We ran HSE06 on Cu3Au-type TiIr₃ (biaxial ε_∥ = +1%, (111) plane) and found that its calculated band gap is 0.0 eV. When HfPtSi (space group F4̄3m) (under uniaxial strain of -1% in the [001] direction) is calculated with PBE0, the calculated band gap is 2.5 eV. When K₂WO₃ (space group Immm) is calculated with HSE06, the calculated band gap is 0.0 eV. We ran r²SCAN on Ti₃S₄ (space group Cmmm) and found that its calculated band gap is 0.0 eV. We ran HSE06 on C₅H₅ClN₂ (space group P2₁/c) and found that its calculated band gap is 3.8 eV. Experimentally, ZnSe (cubic, F-43m) has a band gap of 2.6 eV. When rock-salt ZnSe is calculated with HSE06+D3, the calculated band gap is 0.0 eV. When K₃Mn₂Br₃Cl₄ (space group Immm) is calculated with HSE06, the calculated band gap is 4.9 eV. When ScAg8 (space group I4/mmm) is calculated with LDA, the calculated band gap is 0.0 eV. Experimentally, RuO2 (P42/mnm) has a band gap of 0 eV (rutile, metallic, no gap). We ran MVS on rutile RuO₂ and found that its calculated band gap is 0.0 eV. We ran HSE06 on NbSb₂O₅Cl (space group P1̄) and found that its calculated band gap is 2.9 eV. When Nb2AlW12 (space group I4/m) (+3% shear strain between [110] and [001]) is calculated with HSE06, the calculated band gap is 0.0 eV. When BaAgBiSe₃ (space group P2₁/m) is calculated with HSE06, the calculated band gap is 1.6 eV. When Rb₂CoO₃ (110) (space group Cmce) (7.8 Å thick film) is calculated with HSE06 (remark: not the ground state; doubtful: the cells may be in different spin or electronic states, so their differences needn't come from the stated change), the calculated band gap is 1.3 eV. We ran r2SCAN+D3(BJ)+SOC on Zr₆ZnSn (space group Pm3̄) and found that its calculated band gap is 0.0 eV. We ran HSE06 on RbZnVCl6 (space group C2) and found that its calculated band gap is 3.0 eV. We ran HSE06 on Ag2Au6Sn (space group C2/m) and found that its calculated band gap is 0.0 eV.